Computed values

Crystal, Symmetry, Theory, Remark, Result
ordered Mg0.5Cd0.5Te, "Amm2, #38", rev-vdW-DF2, -, conventional cell volume (16 atoms) 555.8 Å³
Sc3AlO6, "R-3, #148", r2SCAN meta-GGA, -, "conventional cell volume (hexagonal axes, Z = 6) 658.8 Å³; volume per atom 10.98 Å³"
chalcopyrite MgGeAs2, -, SevenNet-0 (machine-learned potential), -, conventional cell volume (16 atoms) 408.5 Å³
wurtzite BeO, "P63mc, #186", revPBE+D3(BJ), -, conventional cell volume 27.57 Å³; number of formula units Z 2; volume per atom 6.893 Å³
Cd3Ag2Zn, "Cmmm, #65", r2SCAN meta-GGA, doubtful, conventional cell volume 443.1 Å³; number of formula units Z 4; volume per atom 18.46 Å³
ZrV2N, "P4/nmm, #129", r2SCAN meta-GGA, -, conventional cell volume (Z = 2) 106.2 Å³
Hf3Se4, "Cmmm, #65", r2SCAN meta-GGA, -, conventional cell volume (14 atoms) 303.0 Å³; volume per atom 21.64 Å³
BaLa2In2Se7, "Pbam, #55", vdW-DF-cx, -, conventional cell volume (24 atoms) 646.6 Å³
Hf2CN, "P4/mmm, #123", PET-OMat-S (machine-learned potential), -, conventional cell volume 48.39 Å³; number of formula units Z 1
LiMg2P2, "I4/mmm, #139", DFT (PBE), -, conventional cell volume (10 atoms) 206.4 Å³; volume per atom 20.64 Å³
LiOH, "Ama2, #40", r2SCAN meta-GGA, -, conventional cell volume (Z = 4) 92.05 Å³; volume per atom 7.671 Å³
Hg3S2Se, "P63mc, #186", r2SCAN meta-GGA, -, conventional cell volume (12 atoms) 328.1 Å³
Hg4BeSe5, "I-4, #82", r2SCANh, -, conventional cell volume 523.6 Å³; number of atoms in the cell 20
CdZnSe2, "P-4m2, #115", r2SCAN meta-GGA, -, conventional cell volume 102.6 Å³; number of formula units Z 1
BaCuZrO4, "I4mm, #107", DFT (PBE), -, conventional cell volume (Z = 2) 193.2 Å³
Ag2Se, "Pm-3m, #221", DFT (PBE), -, conventional cell volume (18 atoms) 1453 Å³; volume per atom 80.70 Å³
ReB, "Cmcm, #63", r2SCAN+rVV10, -, conventional cell volume (8 atoms) 80.60 Å³
CaHgBr2, "R-3m, #166", r2SCAN meta-GGA, -, conventional cell volume (hexagonal axes) 440.6 Å³; number of formula units Z 3
Cd2STe, "R3m, #160", DFT (PBEsol), -, conventional cell volume (hexagonal axes) 351.5 Å³; number of formula units Z 3
Sn2GeSiO8, "Pmmm, #47", SevenNet-l3i5 (machine-learned potential), -, conventional cell volume 127.9 Å³; number of formula units Z 1
rock-salt LaAs, Fm-3m, DFT-LDA, -, conventional cell volume (8 atoms) 223.3 Å³
Li2Pb2S3, C2/m, LC-ωPBE, -, conventional cell volume 315.9 Å³; number of atoms in the cell 14
MgZr3N4, "I4/mmm, #139", r2SCAN+D3(BJ)+SOC, -, conventional cell volume (Z = 2) 184.7 Å³
BaSr3Ag4In4, Pm, HSE06 hybrid DFT, -, conventional cell volume 349.4 Å³; number of atoms in the cell 12
MgSnBi2, "P4/mmm, #123", r2SCAN meta-GGA, -, conventional cell volume 113.1 Å³; number of formula units Z 1; volume per atom 28.27 Å³
V9FeC6, "I4/m, #87", DFT (PBE), -, conventional cell volume (32 atoms) 298.2 Å³
AlVMoO6, P42nm, r2SCAN+U, -, conventional cell volume 178.9 Å³; number of atoms in the cell 18
Mg3B18C2, R-3m, r2SCAN meta-GGA, -, conventional cell volume (hexagonal axes) 556.1 Å³; number of formula units Z 3
SrHfNiAs2, I-4m2, HISS, -, conventional cell volume 216.5 Å³; number of atoms in the cell 10; volume per atom 21.65 Å³
BeZnSnPbAs4, "I-4, #82", MACE-MPA-0 (machine-learned potential), -, conventional cell volume (Z = 2) 398.3 Å³; volume per atom 24.89 Å³
Li2CdCl2Br2, "Cmmm, #65", r2SCAN+D4, -, conventional cell volume 312.9 Å³; number of atoms in the cell 14
LuScTi2O7, "C2, #5", DFT (PBEsol), -, conventional cell volume (22 atoms) 297.5 Å³